Simulation summary

When Na3Ag2AuC6 (C2/m, No. 12) is calculated with HSE06, the volume of the unit cell is 454.2 Å³, the number of formula units Z is 2 and the volume per atom is 18.92 Å³.

We ran HSE06 on CaGe4O9 (C2, No. 5) and found that its conventional cell volume is 340.2 Å³ and its number of formula units Z is 2.

We ran SevenNet-l3i5 (machine-learned potential) on NaCuH2O2 (Pm, No. 6) and found that its unit-cell volume (Z = 1) is 62.18 Å³ and its volume per atom is 10.36 Å³.

When trigonal Te (P3121, No. 152) is calculated with PBE, the unit cell volume is 103.8 Å³ and the number of atoms in the cell is 3.

We ran SevenNet-0 (machine-learned potential) on CrFeO3 (R3c, No. 161) and found that its unit-cell volume (hexagonal axes) is 312.5 Å³ and its number of formula units Z is 6.

We ran WC on BCl3 (P63/m, No. 176) and found that its volume of the conventional unit cell (Z = 2) is 195.5 Å³ and its volume per atom is 24.44 Å³.

We ran r²SCAN+rVV10 on Pb2Pa2O7 (Fd-3m, No. 227) and found that its unit cell volume is 1478 Å³ and its number of atoms in the cell is 88.

We ran rev-vdW-DF2 on Ge2SbAuO5 (P3m1) and found that its cell volume V (Z = 1) is 139.2 Å³ and its volume per atom is 15.46 Å³.

When L10 NiCu (P4/mmm) is calculated with PBEsol, the volume of the unit cell is 21.49 Å³, the number of formula units Z is 1 and the volume per atom is 10.74 Å³.

When GeSi5 (I-4m2, No. 119) is calculated with r²SCAN, the unit-cell volume is 246.0 Å³ and the number of formula units Z is 2.

When K2MgGeS4 (I-42m, No. 121) is calculated with r²SCAN, the conventional cell volume (16 atoms) is 382.2 Å³ and the volume per atom is 23.89 Å³.

We ran LAK on VWCO (R3m, No. 160) and found that its unit cell volume (hexagonal axes) is 126.5 Å³ and its number of formula units Z is 3.

When Li2ZnBO2(BO3) (Cmc21, No. 36) is calculated with r²SCAN, the volume of the unit cell is 374.4 Å³, the number of formula units Z is 4 and the volume per atom is 9.360 Å³.

We ran PET-OMAD-S (machine-learned potential) on HfTiSi2 (Cmmm, No. 65) and found that its unit cell volume is 126.0 Å³, its number of formula units Z is 2 and its volume per atom is 15.75 Å³.

When Nb5In (C2/m) is calculated with r²SCAN, the unit cell volume (12 atoms) is 222.7 Å³.

When Pt2Ni (I4/mmm) is calculated with r²SCAN, the volume of the unit cell (6 atoms) is 83.25 Å³.

When BaCd(CO3)F2 (P63/mmc) is calculated with r²SCAN, the unit cell volume (Z = 2) is 212.6 Å³ and the volume per atom is 13.29 Å³.

We ran PBEsol on La2Ta3NbIr4 (C222) and found that its unit cell volume is 415.3 Å³ and its number of formula units Z is 2.

We ran PBEsol on CaZrN2 (I-42d, No. 122) and found that its unit cell volume is 258.0 Å³ and its number of atoms in the cell is 16.

We ran rev-vdW-DF2 on layered hexagonal AlN (P63/mmc, No. 194) and found that its cell volume V is 39.68 Å³, its number of atoms in the cell is 4 and its volume per atom is 9.920 Å³.

When NaSbTe2 (R-3m, No. 166) is calculated with r²SCAN, the conventional cell volume (hexagonal axes, Z = 3) is 380.3 Å³.

We ran r²SCAN on Ca2ZnRhO5 (Cmc21) and found that its conventional cell volume is 414.0 Å³, its number of atoms in the cell is 36 and its volume per atom is 11.50 Å³.

When NiGe2SeTe2 (I4/mmm, No. 139) is calculated with PET-OMat-S (machine-learned potential) (remark: not the ground state), the unit cell volume (Z = 2) is 278.1 Å³ and the volume per atom is 23.18 Å³.

When Ni2CoSn (Fm-3m, No. 225) is calculated with PBEsol, the cell volume V (16 atoms) is 201.1 Å³.